DFT results

Within rSCAN, MnCo2Sn (Fm-3m) is found to have a unit cell volume of 209.8 Å³ and a number of atoms in the cell of 16.
Within PET-OMat-S (machine-learned potential), cubic MnCo2Al (Fm-3m) is found to have a cell volume of 183.6 Å³ and a number of atoms in the cell of 16.
trigonal Ga2TeS (P-3m1) was studied in HSE06+D3, where its unit cell volume equals 208.3 Å³, its number of formula units Z equals 2 and its volume per atom equals 26.04 Å³.
Within r2SCAN+U, NaMo2(PO4)3 (C2) is found to have a cell volume (72 atoms) of 963.4 Å³ and a volume per atom of 13.38 Å³.